crystal & symmetry & case & functional & remark & result \\
\hline
LaC$_2$ & No. 139 & on the lattice of EuC2 & LDA+U & - & electronic DOS in a window of about ±0.2 eV centered on the Fermi energy 0.307 states/eV per atom; average band velocity magnitude at E$_F$ 7.791 10⁵ m/s \\
Ca$_2$Ag$_3$ & No. 166 & - & r²SCAN & - & visible light transmittance of a 10 nm film 44 %; bandwidth of hyperbolic dispersion 0.00 eV; mean ε2 over 800–2500 nm (interband only, no Drude term) 31 \\
Hf$_3$Zr$_7$Ga$_3$Sb$_3$ & No. 189 & - & r²SCAN & - & hafnium 5d density of states at the Fermi energy per eV per hafnium atom 0.63; zirconium 4d density of states at the Fermi energy per eV per zirconium atom 0.67; gallium 4s density of states at the Fermi energy per eV per gallium atom 0.006; gallium 4p density of states at the Fermi energy per eV per gallium atom 0.10; antimony 5s density of states at the Fermi energy per eV per antimony atom 0.005; antimony 5p density of states at the Fermi energy per eV per antimony atom 0.064 \\
La2AuZn3 & Fmmm & - & r²SCAN & - & Zn 3d PDOS per atom integrated over occupied states 9.9; barycentre of the filled part of the Zn 3d band referenced to the Fermi energy -7.36 eV \\
amorphous Sb22As20S32Se26 & - & - & r2SCAN+rVV10 & a learned potential made the glass & dens. 4.29 g/cm³ \\
Na(NH$_3$)$_2$Br & No. 15 & - & r2SCAN+rVV10 & - & E(VB) − E(VB−1) 0.01 eV \\
Mg$_5$Ga$_2$Bi & No. 140 & - & r²SCAN & - & shortest Ga–Ga bond length 2.60 Å; distance between the nearest magnesium and gallium atoms 2.76 Å; distance between the nearest magnesium and bismuth atoms 3.12 Å \\
RbBeInBr4 & P21/m & - & r2SCAN+rVV10 & - & E_above_hull 6 meV per atom; E$_{coh}$ 3.20 eV/atom; mass per unit volume 4.05 g/cm³ \\